{"compound": "Tb3WO6(BO3)", "space_group": "P63", "system": "W vacancy", "method": "HSE06", "remark": "further charges may be stable; 4f levels left out", "ε(+4/+3) − Ev [eV]": 0.15, "Ec − ε(+4/+3) [eV]": 4.71, "ε(-2/-4) − Ev [eV]": 3.25, "Ec − ε(-2/-4) [eV]": 1.61}